Task: estimate the r²SCAN result for Sr3OS2 (space group C2/c).
Answer: energy above the convex hull 114 meV atom⁻¹, atomisation energy per atom 4.88 eV/atom and crystal density 3.90 g/cc

Task: estimate the r2SCAN+U result for Ce4WO10 (space group I4/m).
Answer: energy above the convex hull 116 meV atom⁻¹ and crystal density 7.86 g/cc

Task: estimate the r²SCAN result for RaAgF4 (space group I4/mcm).
Answer: energy above the convex hull 8 meV atom⁻¹, atomisation energy per atom 4.01 eV/atom, crystal density 6.00 g/cc and energy of formation including the spin-orbit interaction -2.706 eV/atom

Task: estimate the r2SCAN+rVV10 result for C20H13BrClN3O (space group P-1).
Answer: energy above the convex hull 318 meV atom⁻¹, atomisation energy per atom 5.25 eV/atom and crystal density 1.71 g/cc